Calculated properties

Ag4TiS4 [I-42m]
functional: DFT-PBEsol
unit cell volume: 377.5 Å³
number of formula units Z: 2

SnGe₁₃Si₂ [P3m1, trigonal]
functional: DFT-PBEsol
cell volume: 371.3 Å³
number of atoms in the cell: 16
volume per atom: 23.21 Å³

Cd₃HgSe₃Te [P3m1, trigonal]
functional: DFT-PBEsol
cell volume V: 238.7 Å³
number of atoms in the cell: 8

EuMg₃(BF₄)₈ [C2/m, monoclinic]
functional: r2SCAN+rVV10
unit cell volume (Z = 2): 983.0 Å³
volume per atom: 11.17 Å³

alpha-cadmium sulfate
functional: SevenNet-0 (machine-learned potential)
volume of the conventional unit cell: 156.8 Å³
number of formula units Z: 2

NiGe [Pmmn]
functional: SCAN+rVV10
cell volume V: 50.39 Å³
number of atoms in the cell: 4
volume per atom: 12.60 Å³

SrPtSb [P6₃/mmc, hexagonal]
functional: BEEF-vdW
unit cell volume (6 atoms): 169.1 Å³
volume per atom: 28.18 Å³

sodium bismuth tungstate [C2/m, monoclinic]
functional: DFT-PBEsol
unit cell volume: 636.0 Å³
number of formula units Z: 4

HfTiZr₂O₂ [Cm, monoclinic]
functional: DFT-PBEsol
cell volume V: 350.8 Å³
number of atoms in the cell: 24

cesium sulfide [Fm3̄m, cubic]
functional: DFT-r2SCAN
unit-cell volume (Z = 4): 545.0 Å³

Na₂Hf₃ZrN₆ [Cm, monoclinic]
functional: MACE-MPA-0 (machine-learned potential)
volume of the conventional unit cell (24 atoms): 308.5 Å³
volume per atom: 12.85 Å³

cinnabar (mercury sulfide) [P3₂21, trigonal]
functional: rev-vdW-DF2
volume of the conventional unit cell: 145.5 Å³
number of formula units Z: 3

Sb₄S₃Te₃ [C2/m, monoclinic]
functional: PBE+D3(BJ)
cell volume: 564.7 Å³
number of formula units Z: 2

KTlSr₂Br₆ [R3, rhombohedral]
functional: r2SCAN+rVV10
conventional cell volume (hexagonal axes): 1136 Å³
number of atoms in the cell: 30
volume per atom: 37.86 Å³

LaB₁₂Ge [P4/mmm, tetragonal]
functional: MACE-MPA-0 (machine-learned potential)
conventional cell volume: 143.9 Å³
number of formula units Z: 1

δ-titanium hydride
functional: DFT (LDA)
unit cell volume: 81.87 Å³
number of formula units Z: 4
volume per atom: 6.823 Å³

Mg3Cu3P4 [P-43m]
functional: DFT (LDA)
unit cell volume (10 atoms): 172.9 Å³
volume per atom: 17.29 Å³

BaCaF4 [R-3m]
functional: DFT-PBE
conventional cell volume (hexagonal axes, 18 atoms): 310.4 Å³
volume per atom: 17.24 Å³

Ce₃SbAs₂ [Immm, orthorhombic]
functional: r2SCAN+rVV10
cell volume: 355.9 Å³
number of formula units Z: 2

Cs₂Na₂ZrS₃Se [P1, triclinic]
functional: DFT-r2SCAN
volume of the conventional unit cell: 340.3 Å³
number of atoms in the cell: 9
volume per atom: 37.81 Å³

Ti2Co2Pt2ZnAl [P-4m2]
functional: DFT-r2SCAN
unit-cell volume: 110.7 Å³
number of formula units Z: 1
volume per atom: 13.84 Å³

B2 MgAg
functional: DFT-PBE
cell volume V: 37.03 Å³
number of formula units Z: 1

TiMoN₂ [Pmm2, orthorhombic]
functional: rSCAN
volume of the conventional unit cell: 39.09 Å³
number of formula units Z: 1
volume per atom: 9.774 Å³

Ga₂Al₂P₃As [Pmm2, orthorhombic]
functional: DFT-PBE
unit cell volume (8 atoms): 172.1 Å³